| crystal | symmetry | system | method | remark | result |
|---|---|---|---|---|---|
| MnBiSe2I | C2/m | Si substituting for Bi, 25% Si | TASK | not the ground state; doubtful: the run may have ended in a false, metastable or unconverged electronic or spin state | net magnetic moment of the simulation cell (spin only) 21 μ_B |
| triclinic BSeS | P-1 | As(Se) center, 1 out of 12 | LDA | - | net magnetic moment of the simulation cell (spin only) 1 μ_B; largest single-site spin moment (m_max) 0.550 μ_B |
| monoclinic ordered AlP0.6As0.4 | C2 | Va(As)⁰ center, 30 atoms/cell | PBEsol | - | net magnetic moment of the simulation cell (spin only) 1 μ_B; largest single-site spin moment (m_max) 0.065 μ_B |
| tetragonal tribarium silicate (Ba3SiO5) | I4/mcm | Pt(Si) center, 1 out of 4 | mBEEF | - | net magnetic moment of the simulation cell (spin only) 2.003 μ_B; largest single-site spin moment (m_max) 0.787 μ_B |
| orthorhombic MnFePt2Ni4 | Pmm2 | Pb(Pt) center (next to 4 Mn, 6 Ni and 2 Pt), 1 out of 8 | r2SCAN | doubtful | net magnetic moment of the simulation cell (spin only) 42.25 μ_B |
| hexagonal vanadium diselenide (VSe2) | P-6m2 | S(Se) center (site 1 of 4), 1 out of 24 | HSE06+D3(BJ) | - | net magnetic moment of the simulation cell (spin only) 12 μ_B; largest single-site spin moment (m_max) 1.349 μ_B |
| tetragonal tristrontium silicate (Sr3SiO5) | P4/ncc | Ir(Sr) center (6-fold site), 1 out of 12 | LDA | - | net magnetic moment of the simulation cell (spin only) 0.999 μ_B; largest single-site spin moment (m_max) 0.667 μ_B |
| tetragonal Mg2AgInTe4 | I-42m | Pb(In) center, 1 out of 5 | PBEsol | doubtful: the moment doesn't fit the electron count, so bands are partly filled on this k-mesh | net magnetic moment of the simulation cell (spin only) 0.843 μ_B; largest single-site spin moment (m_max) 0.090 μ_B |
| rhombohedral MgLa2GeO6 | R-3 | In(Ge) center, 1 out of 4 | optB86b-vdW | - | net magnetic moment of the simulation cell (spin only) 0.999 μ_B; largest single-site spin moment (m_max) 0.056 μ_B |
| rhombohedral potassium metaborate (KBO2) | R-3c | Va(B)⁰ center, 48 atoms/cell | r²SCAN+D4 | - | net magnetic moment of the simulation cell (spin only) 1 μ_B; largest single-site spin moment (m_max) 0.394 μ_B |
| YHSe2 | - | neutral Y vacancy in a sheet, 32-atom cell | r²SCAN+D3(BJ)-ATM | - | net magnetic moment of the simulation cell (spin only) 1 μ_B; largest single-site spin moment (m_max) 0.152 μ_B |
| Sr2MnGe2O7 melilite | - | Va(O)⁰ center (site 3 of 3), 48 atoms/cell | r²SCAN+rVV10 | - | net magnetic moment of the simulation cell (spin only) 20 μ_B; largest single-site spin moment (m_max) 4.220 μ_B |
| Ca2NiN2 | I4/mmm | O substituting for N, 1 in 12 | PBEsol | doubtful: it relaxed to a cell whose proportions differ from the given one's by over 8% | net magnetic moment of the simulation cell (spin only) 0.934 μ_B; largest single-site spin moment (m_max) 0.943 μ_B |
| cotunnite-type calcium fluoride | - | Rh(Ca) center, 1 out of 8 | PBEsol | - | net magnetic moment of the simulation cell (spin only) 3 μ_B; largest single-site spin moment (m_max) 2.255 μ_B |
| monoclinic AgPbBr3 | Pm | Va(Pb)⁰ center, 35 atoms/cell | r²SCAN+rVV10 | doubtful | net magnetic moment of the simulation cell (spin only) 2 μ_B |
| wurtz-stannite MgCu2SiSe4 | - | Mn(Cu) center, 1 out of 8 | PBEsol | - | net magnetic moment of the simulation cell (spin only) 4.074 μ_B; largest single-site spin moment (m_max) 3.648 μ_B |
| monoclinic rhenium dioxide trifluoride (ReO2F3) | P21/c | Cl(O) center (site 2 of 2), 1 out of 16 | LDA | - | net magnetic moment of the simulation cell (spin only) 1 μ_B; largest single-site spin moment (m_max) 0.647 μ_B |
| monoclinic W4SiSe7 | Cm | pair in the far arrangement | r2SCAN | doubtful: the moment doesn't fit the electron count, so bands are partly filled on this k-mesh | net magnetic moment of the simulation cell (spin only) 1.413 μ_B; largest single-site spin moment (m_max) 0.234 μ_B |